r2SCAN+U run on GaFeMnO4 (Imma) finished: rms displacement at 298 K (Mn, a) = 0.072 Å, rms displacement at 298 K (Mn, b) = 0.075 Å, rms displacement at 298 K (Mn, c) = 0.073 Å, rms displacement at 298 K (Fe, a) = 0.073 Å, rms displacement at 298 K (Fe, b) = 0.066 Å, rms displacement at 298 K (Fe, c) = 0.070 Å
r2SCAN run on Co6Ca2P5 (I4/mmm) finished: formation energy = -0.74 eV/atom
HSE06 run on C6H17BClN (P21) finished: calculated band gap = 7.22 eV
r2SCAN run on Na5Al3F14 (P4/mnc), (100) surface, ending in half a plane of F over 2 Na finished: filled surface states above valence top = 0.47 eV, tensile surface stress averaged over directions = -0.2 N/m
r2SCAN run on Sn2Rh3La (P6/mmm) finished: field gradient Vzz (Sn) = -14.9 ×10²¹ V/m², field gradient's asymmetry (Sn) = 0.00
PET-OMAD-S (machine-learned potential) run on greenockite (CdS), under uniaxial strain of -2.25% in the [1-100] direction, other dimensions fixed finished: lowest optical phonon at the zone centre (negative if imaginary) = 38.25 cm⁻¹
r2SCAN run on Ag9GaS6 (P1) finished: nearest neighbours (Ga–S) = 2.26 Å, nearest neighbours (Ag–S) = 2.47 Å
r2SCAN+rVV10 run on Pm-3m NiAl(110)/P42/mnm SnO2(100) (remark: this method failed a lab check: work of separation) finished: work of separation = 2.16 J/m²
r2SCAN+rVV10 run on Pb2Np3S8 (C2/m) finished: energy above hull = 95 meV/atom, cohesive energy = 4.90 eV/atom, density = 6.25 g/cm³, formation energy with spin-orbit coupling = -1.349 eV/atom
r2SCAN+rVV10 and r2SCAN run on In2TeSe (P-6m2) finished: electron Frohlich coupling = 0.209, electron polaron binding = 4.6 meV, electron polaron mass = 0.096 m_e, hole Frohlich coupling = 0.418, hole polaron binding = 9.4 meV, mean longitudinal polar phonon = 22 meV
r2SCAN run on perovskite-type RbNbO3 (Amm2) finished: formation energy = -2.70 eV/atom
r2SCAN run on ZnS (P63mc) finished: electron density of states mass = 0.20 m_e, effective density of conduction states at 300 K = 2.2e+18 per cm³, distance to the next conduction band = 0.00 eV, hole mass = 1.3 m_e, hole density of states mass = 2.0 m_e, effective density of valence states at 300 K = 7e+19 per cm³; vs expt.: ZnS (phase not stated): hole mass 0.57 m_e (average weighted mass)
PET-OMat-S+D3(BJ) (machine-learned potential) run on Li2TeIBr5 (Cm) finished: lowest optical phonon at the zone centre (negative if imaginary) = 60.79 cm⁻¹
SCAN run on magnesite (MgCO3) finished: lattice constant a = 4.619 Å, lattice constant c = 14.867 Å; vs expt.: a = 4.633, c = 15.016 Å (magnesite)
r2SCAN+rVV10 run on TeSe (P1), 300 K finished: median speed (heat carriers along the worst direction) = 0.92 km/s, median lifetime (heat carriers along the worst direction) = 10 ps
HSE06 with spin–orbit coupling run on interface of GaSb with CdSe, strained to GaSb (110) (remark: this method failed a lab check: barrier for electrons) finished: electron barrier from the first layer into the second = -0.679 eV